First-principles data

According to r2SCAN meta-GGA, Cr2SrO7 in No. 137 has a ρ_calc of 3.38 g/cm^3.

According to r2SCAN meta-GGA, V2MnRh9 in P4/mmm has a magnitude of C_Q(Mn) of 3.51 MHz and a highest-frequency Mn NQR line of 1.05 MHz.

At the r2SCAN meta-GGA level, Rh3Ru in No. 221 shows a bulk modulus B of 297 GPa.

According to CCSD(T) embedded in RPA+, diffusion of the O_F-V_F complex in fluorite-type CaF2 (neutral) (remark: this method missed its lab check) has an energy barrier for migration in three dimensions of 1.03 eV.

At the DFT (PBEsol) level, InGa2Al3As4Bi2 in Cm shows a bulk modulus B of 56 GPa.

According to HSE06 hybrid DFT, NbTiYO6 in No. 14 has an E_form of -3.26 eV atom⁻¹.

According to HSE06 hybrid DFT, Pb3SrO4 in No. 6 has a m_e* of 0.35 m_e.

At the r2SCAN+rVV10 level, Hg3AgAs2Cl3 in No. 15 shows a n(As 4p) per atom summed over filled states of 3.8, a n(Cl 3p) per atom summed over filled states of 5.7 and a band center ε_3p − E_VBM of occupied Cl states of -2.24 eV.